[r2SCAN+rVV10] monoclinic K2Be3SiAs4 (space group Cm, #8): theoretical density = 3.56 g/cm3, energy above the convex hull of competing phases = 15 meV per atom, cohesive energy (E_coh) = 3.50 eV per atom
[r2SCAN] tetragonal AcZnPO (space group P4/nmm, #129): theoretical density = 7.24 g/cm3, energy above the convex hull of competing phases = -126 meV per atom, cohesive energy (E_coh) = 4.87 eV per atom